Calculated properties

r2SCAN predicts that orthorhombic Ti3ZrN4 [#65] has a bulk modulus of 282 GPa.

r2SCAN+rVV10 gives tetragonal C2H12Cl4N4O2OsS2 [#81] a bulk modulus of 19 GPa.